DFT results

hexagonal InGaO3 (P63/mmc)
functional: r2SCAN+rVV10, without spin-orbit coupling, over all directions
electron effective mass: 0.23 m_0

C$_2$H$_3$KS$_3$ (P2$_1$/c, no. 14), electron carriers
functional: HSE06 + SOC
maximum S²σ/τ at room temperature: 11 ×10¹⁰ W/(m K² s)
maximum S²σ/τ at 600 K: 14 ×10¹⁰ W/(m K² s)
maximum S²σ/τ at 900 K: 15 ×10¹⁰ W/(m K² s)

IrPt5 (Cmmm)
functional: r2SCAN
ε″ (interband, 0.5 eV): 190
ε″ (interband, 0.75 eV): 82
ε″ (interband, 1 eV): 56
ε″ (interband, 1.25 eV): 40
ε″ (interband, 1.5 eV): 32
ε″ (interband, 2 eV): 23

Ag2BeGeS4 (I-4)
functional: r2SCAN
remark: signs depend on the cell's orientation
piezoelectric coefficient d$_{14}$: 14.2 pC/N
piezoelectric coefficient d$_{15}$: -0.7 pC/N
piezoelectric coefficient d$_{31}$: 0.8 pC/N
piezoelectric coefficient d$_{36}$: 1.2 pC/N

Ga$_4$GeAs$_2$Te (I$\bar{4}$2m, no. 121), temperature: 300
functional: HSE06
κ$_L$ along the highest-κ$_L$ direction (BTE, HSE06, 300 K): 16.79 W/m·K
mean lattice contribution to the thermal conductivity at room temperature with all elements monoisotopic (Boltzmann equation, HSE06): 16.57 W/m·K
fraction of the scattering of heat-carrying phonons arising from four-phonon (4ph) processes in an HSE06 Boltzmann transport calculation at room temperature: 8.8 %
phonon mean free path at which the normalized cumulative κ$_L$ reaches 0.5 (BTE with HSE06, T = 300 K): 159.4 nm
BTE-calculated a-axis lattice thermal conductivity κ$_L$ at room temperature at the HSE06 level: 16.79 W/m·K
b-axis lattice thermal conductivity at room temperature (HSE06, phonon BTE): 16.79 W/m·K

IrHf$_2$B$_2$ (P4/mbm, no. 127)
functional: r2SCAN
small-sphere absorption in water over the 400–700 nm range: 14 μm²/μm³
small-sphere absorption in water over the 700–1350 nm range: 3.9 μm²/μm³

SnPd$_2$Sb (P$\bar{6}$m2, no. 187)
functional: r2SCAN
Pd–Sb nearest-neighbor distance: 2.74 Å
Pd–Sn nearest-neighbor distance: 2.74 Å

PdTa$_2$Hf$_2$ (I4/mmm, no. 139)
functional: r2SCAN
avg. Bader vol. (Hf): 15.6 Å3
avg. Bader vol. (Ta): 19.8 Å3
avg. Bader vol. (Pd): 22.4 Å3

Cu2HgSiTe3Se (Cm)
functional: HSE06 + SOC
intrinsic Seebeck coefficient at room temperature with DOS scattering: -655 uV/K
intrinsic Seebeck coefficient at 600 K with DOS scattering: -425 uV/K
intrinsic Seebeck coefficient at 900 K with DOS scattering: -319 uV/K

Mg$_2$Cs$_2$Te$_3$ (C2/m, no. 12)
functional: r2SCAN+rVV10
m*$_h$,b: 0.52 m_0
hole effective mass m$_h$* at 16° to the [101] axis: 5.9 m_0
hole effective mass m$_h$* at 15° to the [10$\bar{1}$] axis: 10 m_0

Ga$_3$InY$_3$ (C2/m, no. 12)
functional: r2SCAN
mean atomic volume: 23.4 Å³ per atom

NiTlS (P2$_1$/c, no. 14)
functional: r2SCAN+rVV10
occupied S 3p band centre relative to E$_F$: -4.40 eV

AgPuF6 (#148), neutral silver monovacancy, Ag-rich regime
functional: r2SCAN
formation energy without structural relaxation: 2.79 eV
ΔM$_{net}$: -1 Bohr magnetons

SnTi$_3$O$_8$ (Immm, no. 71), free holes
functional: HSE06 + SOC
thermoelectric power (TEP) at 600 K with doping of 1e+18 per cubic centimetre: 662 uV/K
thermoelectric power (TEP) at 600 K with doping of 1e+19 per cubic centimetre: 464 uV/K
thermoelectric power (TEP) at 600 K with doping of 1e+20 per cubic centimetre: 270 uV/K
thermoelectric power (TEP) at 600 K with doping of 1e+21 per cubic centimetre: 101 uV/K

RhScY (Pnma, no. 62)
functional: r2SCAN
ρ × λ (worst axis): 40.6 ×10⁻¹⁶ Ω m²

Al$_3$Ni$_6$Si (P2$_1$/m, no. 11)
functional: r2SCAN
electric field gradient (EFG) V$_{zz}$ at silicon nuclei: -1.03 ×10²¹ V/m²
EFG asymmetry parameter η at the Si site: 0.38

In$_4$CdP$_4$Se (R3m, no. 160), using the CdGa$_4$P$_4$Se cell parameters
functional: HSE06
calculated smallest direct gap: 2.120 eV

YScO2Te (P21/m), electrons
functional: HSE06 + SOC
maximum S²σ/τ at room temperature: 7.1 ×10¹⁰ W/(m K² s)
maximum S²σ/τ at 600 K: 19 ×10¹⁰ W/(m K² s)
maximum S²σ/τ at 900 K: 35 ×10¹⁰ W/(m K² s)

TiCoAl2 (Cmcm)
functional: r2SCAN
Ti 3d electron count per atom (filled states): 2.9
occupied Ti 3d band centre relative to E$_F$: -1.73 eV
Co 3d electron count per atom (filled states): 8.1
occupied Co 3d band centre relative to E$_F$: -1.75 eV
Al 3p electron count per atom (filled states): 2.4
occupied Al 3p band centre relative to E$_F$: -3.32 eV

HfSeTe (Pm)
functional: MS-B86bl
remark: doubtful: it includes the strain energy of another functional's geometry
enthalpy of formation: -1.06 eV atom⁻¹

PtCa$_2$O$_4$ (Cmmm, no. 65), at a pressure of 6 GPa
functional: vdW-DF2
electron effective mass: 1.07 m_0

CuLa$_6$Se$_5$ (C2/m, no. 12)
functional: r2SCAN+rVV10
R(450 nm): 22 %
R(550 nm): 14 %
R(633 nm): 44 %
R(650 nm): 47 %

InNb$_3$ (Cmmm, no. 65)
functional: HSE06
remark: doubtful: it includes the strain energy of another functional's geometry
relative energy E$_{rel}$ (reference: P4/mmm structure): 84.98 meV per atom

La$_3$SbO$_3$ (C2/m, no. 12), O$_{\mathrm{i}}$ defect, growth conditions giving the lowest defect formation energy
functional: r2SCAN with HSE06 band edges
remark: further charges may be stable
formation energy with the Fermi level at midgap: -0.62 eV